Within HSE06, diiron carbide in I4/mcm, No. 140 (remark: doubtful) is found to have a formation energy per atom of 0.49 eV per atom. As measured, Fe2C (phase not stated) has a formation enthalpy of 4.93 kcal/mol (298 K). Al1 Ga3 Sr4 in Pmm2, No. 25 was studied in r2SCAN, where its imaginary dielectric function ε_2 (interband only) at 3 eV equals 6.6 and its imaginary dielectric function ε_2 (interband only) at 5 eV equals 5.3. B5 F3 O7 Sn1 in Cmc2_1, No. 36 was studied in r2SCAN, where its 2p orbital population per O atom (occupied states) equals 4.9, its O 2p-band center vs. VBM (occupied states) equals -4.16 eV, its 2p orbital population per F atom (occupied states) equals 5.5 and its F 2p-band center vs. VBM (occupied states) equals -4.54 eV. Within r2SCAN, C1 Nb3 Sb1 in Cmcm, No. 63 is found to have a shear elastic modulus of 73.2 GPa, an E of 192 GPa, a Poisson's ratio of 0.31, a ρ_calc of 8.36 g/cm3, an incompressibility K of 163 GPa and an A^U of 0.89. LaPSe4 in P21/m was studied in r²SCAN+rVV10, where its m_e* along b equals 0.44 m_e, its electron effective mass at 7° from the a axis equals 1.1 m_e and its conduction-band effective mass at 7° from the normal to the (001) plane equals 2.2 m_e. ThSi2-type yttrium disilicide in I4_1/amd, No. 141 was studied in r2SCAN, where its mean Bader effective charge Q_B of Y equals 1.63 e and its mean Bader effective charge Q_B of Si equals -0.81 e. Within rev-vdW-DF2, Mg1 Pd4 Sc1 Sn2 in R-3m, No. 166 is found to have a density of states within about 0.4 eV of the Fermi energy of 0.426 states/eV per atom. Within r2SCAN, Mg3 Sr3 Zn8 in Immm, No. 71 is found to have a width of the photon-energy range with hyperbolic dispersion of 0.00 eV and an avg. Im ε_inter for λ from 800 to 2500 nm of 50.